Simulation summary

* amorphous In20As8Te72: r2SCAN with HSE06's shift (remark: a learned potential made the glass) refractive index at 1550 nm 4.398
* non-crystalline Ge0.38Se0.54S0.08: r2SCAN with HSE06's shift (remark: a learned potential made the glass) refractive index at 1550 nm 2.655
* amorphous Ge18Te72Se10: r2SCAN with HSE06's shift (remark: a learned potential made the glass) refractive index at 1550 nm 4.146
* non-crystalline Ge0.34Si0.3Te0.36: r2SCAN with HSE06's shift (remark: a learned potential made the glass) refractive index at 1550 nm 4.159